DFT results

MgCd (space group Pmma) was studied in linear response in PBEsol, where its electron-phonon coupling constant λ equals 0.29.
Within PBEsol, RuCoSi2 (space group P4/mmm) is found to have an elastic stiffness c13 of 166.9 GPa, an elastic stiffness c33 of 441.2 GPa, an elastic stiffness c44 of 77.80 GPa, a Poisson's ratio ν_H in the Hill approximation of 0.343, a longitudinal sound velocity v_l (polycrystalline) of 6.912 km/s and a transverse wave speed c_T in a polycrystalline solid of 3.381 km/s.
scandium fluoride (ScF3) (space group P63/mmc) was studied in r²SCAN+rVV10, where its interchain binding energy equals 53 meV/Å.
Within r²SCAN, from the optical spectrum, CoSn (space group P6/mmm) is found to have a plasma frequency of the Drude term of 4.40 eV.